Computed values

Within r2SCAN meta-GGA, Y3CdAl3Ge2 (space group P-62m) is found to have a unit cell volume of 188.0 Å³ and a number of formula units Z of 1.
monoclinic Ag1 Cu1 Ge1 S3 (space group Cm) was studied in r2SCAN meta-GGA, where its unit cell volume equals 243.5 Å³ and its number of formula units Z equals 2.
Within r²SCAN+U, tetragonal Ge1 Mg12 Mn2 O16 (space group I4/mmm) is found to have a unit cell volume of 610.1 Å³, a number of formula units Z of 2 and a volume per atom of 9.840 Å³.
Within Stillinger-Weber (force field), trigonal Hg2 S1 Te1 (space group P3m1) is found to have a unit cell volume of 348.2 Å³ and a number of formula units Z of 3.
orthorhombic SiS2 (space group Ibam) was studied in DFT-LDA, where its unit cell volume equals 270.4 Å³ and its number of atoms in the cell equals 12.
orthorhombic Br1 Cl3 Cs2 Ge1 (space group Aem2) was studied in r2SCAN meta-GGA, where its unit cell volume equals 1032 Å³ and its number of atoms in the cell equals 28.
Within DFT (PBE), rhombohedral Dy1 In1 Pd1 Pt1 (space group R-3m) is found to have a unit cell volume (hexagonal axes) of 472.6 Å³ and a number of formula units Z of 6.
orthorhombic B2 Ba3 F1 Li1 O11 Ta2 (space group Amm2) was studied in r2SCAN meta-GGA, where its unit cell volume equals 543.2 Å³ and its number of formula units Z equals 2.
tetragonal ordered Mg0.8Cd0.2S0.8Te0.2 (space group I4/m) was studied in SevenNet-l3i5 (machine-learned potential), where its unit cell volume (20 atoms) equals 405.8 Å³ and its volume per atom equals 20.29 Å³.
Ti9GeS16 (space group P-3m1) was studied in r2SCAN meta-GGA, where its unit cell volume equals 499.5 Å³ and its number of atoms in the cell equals 26.
Within r²SCAN+D4, rhombohedral Cl3 Li6 N1 (space group R-3) is found to have a unit cell volume (hexagonal axes) of 461.4 Å³ and a number of formula units Z of 3.
Within HSEsol, monoclinic ordered Mg0.5Cd0.4375Zn0.0625Se0.5S0.5 (space group Cm) is found to have a unit cell volume of 1584 Å³ and a number of atoms in the cell of 64.